First-principles data

[r2SCAN] rhombohedral Cu2Mo3O12 in R-3c, bands: r2scan: bandwidth W of the frontier d states = 0.51 eV, magnitude of the largest tight-binding hopping matrix element of the frontier d bands = 0.092 eV, spread of the on-site energies of the frontier d orbitals = 0.00 eV